DFT results

* SrCuGe in P6_3/mmc, No. 194: HSE06 hybrid DFT theoretical Eg 0.00 eV